DFT results

| Crystal | Space group | System | Functional | Remark | Theoretical E_gap [eV] | expt. |
|---|---|---|---|---|---|---|
| Na₂Zn₃Se₄O₁₂ | C2/c | on the r2SCAN structure | r²SCAN0 | - | 6.11 | - |
| Fe2NiPt3 | P4/mmm | - | DFT-r2SCAN | - | 0.00 | - |
| SrRaSTe | P2₁/m | Pm order with 50% unlike pairs | DD-PBE0 | - | 2.72 | - |
| NiPbKF₆ | P312 | - | DFT-HSE06 | - | 1.17 | - |
| MnP-type iron(III) phosphide | - | - | DFT-r2SCAN | - | 0.00 | - |
| chalcopyrite zinc germanium dinitride | - | - | DFT-HSE06 | - | 3.00 | ZnGeN2 (Pna21): band gap 3.2 eV |
| rutile MgF2 | P42/mnm | - | HSE06+D3 | - | 9.56 | band gap 12.0 eV |
| bismuthyl nitrate | P2₁/c | - | DFT-HSE06 | - | 3.97 | - |
| Cu2ZnGeS2Te2 | C2 | -1.2% biaxial strain in the (001) plane | DFT-HSE06 | - | 1.10 | - |
| Nb₄Li₂O₁₁ | C2/m | - | DFT-HSE06 | - | 4.19 | - |
| HfMnMgSe₄ | Imma | - | DFT-HSE06 | - | 1.02 | - |
| K₃P₁₁ | Pbcn | - | r²SCAN+rVV10 | - | 1.99 | - |
| Pd₃NiTi₈ | P4/mmm | - | DFT-r2SCAN | - | 0.00 | - |
| Be₂Cd₂MgTe₅ | I4̄m2 | +3.38% shear strain between [001] and [110] | DFT-HSE06 | - | 2.42 | - |
| MnICl | P2₁/m | - | DFT-HSE06 | - | 3.64 | - |
| SnAlAu₂Ba | P4/nmm | at 1.5 GPa | DFT-r2SCAN | - | 0.00 | - |
| ordered Li₂Se₀.₈S₀.₂ | R3̄m | - | DFT-HSE06 | - | 3.82 | - |
| TaTi₂C | P6₃/mmc | at 15 GPa | DFT-PBEsol | - | 0.00 | - |
| SrCaPd2O6 | Amm2 | -1.6% uniaxial strain along [010] | DFT-PBEsol | - | 0.63 | - |
| Cs2Sn2Cl5I | Amm2 | - | M06-2X | - | 4.15 | - |
| AlZn₂Cu₃ | Cmmm | - | PBEsol+D3(BJ) | - | 0.00 | - |
| TiGeO₄ | P2₁/c | - | HSEsol | - | 3.08 | - |
| TbAs₃Te₆ | P2₁/m | - | DFT-HSE06 | 4f levels left out | 0.46 | - |
| AlNi₅P | P4/mmm | - | DFT-HSE06 | - | 0.00 | - |